Simulation summary

Formula & Symmetry & System & Functional & Result \\
\hline
La2CuAlS5 & Cmc21 & at 300 K & r2SCAN & median group velocity of heat-carrying phonons along the direction of highest thermal conductivity 1.7 km s⁻¹; median phonon scattering time for heat-carrying modes in the direction of best heat conduction 4.7 ps \\
MnPSe3 & C2/m & at 600 K & r²SCAN+rVV10 & median group velocity of heat-carrying phonons along the direction of highest thermal conductivity 2.0 km s⁻¹; median phonon scattering time for heat-carrying modes in the direction of best heat conduction 7.3 ps \\
Ba2Ca2As2O & I4/mmm & at 300 K & r²SCAN+rVV10 & median speed of heat-carrying phonons along the lowest-κ direction 1.7 km s⁻¹; median relaxation time of heat-carrying phonons along the lowest-κ direction 24 ps \\
C4H4Li2O6 & Cc & at 300 K & r²SCAN+rVV10 & median speed of heat-carrying phonons 2.4 km s⁻¹ \\
Mg2Rh3O8 & C2/m & at 600 K & r2SCAN & median group velocity of heat-carrying phonons along the direction of highest thermal conductivity 2.6 km s⁻¹; median phonon scattering time for heat-carrying modes in the direction of best heat conduction 3.9 ps \\
La4N2S3 & Pnnm & at 300 K & r2SCAN & median group velocity of heat-carrying phonons along the direction of highest thermal conductivity 2.0 km s⁻¹; median phonon scattering time for heat-carrying modes in the direction of best heat conduction 9.1 ps \\
In3PS3 & Pmn21 & at 600 K & r²SCAN+rVV10 & median group velocity of heat-carrying phonons along the direction of highest thermal conductivity 1.5 km s⁻¹; median phonon scattering time for heat-carrying modes in the direction of best heat conduction 6.4 ps \\
La2HfO5 & Pnma & at 300 K & r2SCAN & median speed of heat-carrying phonons along the lowest-κ direction 2.1 km s⁻¹; median relaxation time of heat-carrying phonons along the lowest-κ direction 38 ps \\
MgB2C2 & Pnnm & at 300 K & r2SCAN & median speed of heat-carrying phonons along the lowest-κ direction 4.3 km s⁻¹; median relaxation time of heat-carrying phonons along the lowest-κ direction 6.9 ps \\
Mg2GeI6 & P-31m & at 300 K & r²SCAN+rVV10 & median group velocity of heat-carrying phonons along the direction of highest thermal conductivity 1.4 km s⁻¹; median phonon scattering time for heat-carrying modes in the direction of best heat conduction 9.9 ps \\
ZnSiP & C2/m & at 300 K & r2SCAN & median group velocity of heat-carrying phonons along the direction of highest thermal conductivity 2.8 km s⁻¹; median phonon scattering time for heat-carrying modes in the direction of best heat conduction 8.0 ps \\
CaCr2Se4 & P2/m & at 300 K & r2SCAN & median speed of heat-carrying phonons along the lowest-κ direction 1.3 km s⁻¹; median relaxation time of heat-carrying phonons along the lowest-κ direction 7.8 ps \\
gallium monotelluride & R3m & at 600 K & r²SCAN+rVV10 & median speed of heat-carrying phonons along the lowest-κ direction 0.91 km s⁻¹; median relaxation time of heat-carrying phonons along the lowest-κ direction 41 ps \\
CrP2O8 & C2/c & at 600 K & r2SCAN & median group velocity of heat-carrying phonons along the direction of highest thermal conductivity 3.0 km s⁻¹; median phonon scattering time for heat-carrying modes in the direction of best heat conduction 2.1 ps \\
Ba3Sc2O5Se & P4/mmm & at 300 K & r2SCAN & median group velocity of heat-carrying phonons along the direction of highest thermal conductivity 2.1 km s⁻¹; median phonon scattering time for heat-carrying modes in the direction of best heat conduction 5.0 ps \\
Ga(SO4)F & C2/c & at 300 K & r2SCAN & median group velocity of heat-carrying phonons along the direction of highest thermal conductivity 2.9 km s⁻¹; median phonon scattering time for heat-carrying modes in the direction of best heat conduction 7.7 ps \\